{"formula": "Pb3ZnS3Se", "sg": "P3m1", "xc": "r2SCAN meta-GGA", "density [g/cm³]": 5.798, "mean distance to the nearest neighbour [Å]": 2.623, "lattice constant a [Å]": 3.974, "lattice constant c [Å]": 18.06, "mean distance from the Pb site to its 4 nearest neighbours [Å]": 2.934}
{"formula": "SrP3", "sg": "C2/m", "xc": "r2SCAN+rVV10", "density [g/cm³]": 3.39, "energy above competing phases [meV/atom]": -44, "cohesive energy [eV/atom]": 3.94}
{"formula": "rock-salt PrN", "sg": "Fm-3m", "case": "no spin", "measured": "PrN (cubic, Fm-3m): density = 7.49 g/cm³ (theoretical (fully dense) density)", "xc": "r2SCAN meta-GGA", "density [g/cm³]": 7.25}
{"formula": "Ru0.5Co0.5Si", "sg": "P213", "case": "random alloy", "xc": "r2SCAN meta-GGA", "density [g/cm³]": 7.56}
{"formula": "amorphous Si80Al20 oxynitride with 80% N", "xc": "r2SCAN+rVV10", "remark": "a learned potential made the glass", "density [g/cm³]": 2.97}
{"formula": "RbLiCdTe2", "sg": "I-4m2", "xc": "r2SCAN+rVV10", "density [g/cm³]": 4.81, "energy above competing phases [meV/atom]": -40, "cohesive energy [eV/atom]": 2.78}
{"formula": "amorphous GeSiTeSe (atomic ratio Ge:Si:Te:Se = 35:16:14.7:34.3)", "xc": "a learned potential", "density [g/cm³]": 4.324, "number density [atoms/nm³]": 34.369, "mean coordination": 3.048}
{"formula": "Sc3Cd2In", "sg": "P-3m1", "xc": "r2SCAN+rVV10", "density [g/cm³]": 6.04, "energy above competing phases [meV/atom]": -1, "cohesive energy [eV/atom]": 3.41, "states at Fermi level [per eV per atom]": 0.71}
{"formula": "Sr2CaO3", "sg": "P-3m1", "xc": "r2SCAN meta-GGA", "density [g/cm³]": 4.55, "energy above competing phases [meV/atom]": 25, "cohesive energy [eV/atom]": 5.40}
{"formula": "epsilon-CoSi", "measured": "density = 6.5 g/cm³ (B20)", "xc": "r2SCAN-L", "density [g/cm³]": 6.75, "states at Fermi level [per eV per atom]": 0.16}
{"formula": "Mg2NbN3", "sg": "P2_1/c", "xc": "r2SCAN meta-GGA", "density [g/cm³]": 4.83, "energy above competing phases [meV/atom]": 11, "cohesive energy [eV/atom]": 5.27}
{"formula": "CaTiNb2N5", "sg": "P2_1/m", "xc": "r2SCAN meta-GGA", "density [g/cm³]": 5.03, "cohesive energy [eV/atom]": 6.23, "states at Fermi level [per eV per atom]": 0.103}